Computed values

We ran r²SCAN+U on Lu2Cr2O7 (space group No. 92) and found that its volume of the unit cell (44 atoms) is 557.5 Å³ and its volume per atom is 12.67 Å³.

We ran MS1 on MnRhAgSn (space group No. 216) and found that its volume of the unit cell is 261.2 Å³, its number of formula units Z is 4 and its volume per atom is 16.33 Å³.

When NiCu (space group I41/amd) is calculated with SevenNet-l3i5 (machine-learned potential), the unit cell volume (Z = 4) is 89.13 Å³ and the volume per atom is 11.14 Å³.

When AgTlSe2 (space group No. 166) is calculated with rMS-RPBEl, the unit-cell volume (hexagonal axes) is 282.6 Å³ and the number of atoms in the cell is 12.

We ran PBEsol on ordered Cd0.5Hg0.5S0.5Se0.5 (space group No. 160) and found that its cell volume V (hexagonal axes) is 321.9 Å³ and its number of atoms in the cell is 12.

When NbMnRuAl (space group No. 216) is calculated with r2SCAN, the cell volume (16 atoms) is 236.5 Å³.

We ran r²SCAN+rVV10 on C6H14Cl6N2Pt (space group No. 166) and found that its cell volume (hexagonal axes) is 1897 Å³ and its number of formula units Z is 6.

When Ti2WAl2Ga (space group No. 12) is calculated with PBEsol, the volume of the unit cell is 189.8 Å³ and the number of atoms in the cell is 12.

When Pb4TeSe3 (space group No. 221) is calculated with PBEsol, the volume of the unit cell is 236.2 Å³, the number of formula units Z is 1 and the volume per atom is 29.53 Å³.

We ran GFN1-xTB (tight binding) on fcc copper and found that its unit cell volume (4 atoms) is 55.90 Å³.

We ran PET-OMat-S (machine-learned potential) on MgCr2O4 (space group Fd-3m) (remark: not the ground state) and found that its unit-cell volume is 611.2 Å³ and its number of atoms in the cell is 56.

We ran LDA on zirconium monosulfide (space group No. 216) and found that its unit cell volume (Z = 4) is 179.6 Å³ and its volume per atom is 22.45 Å³.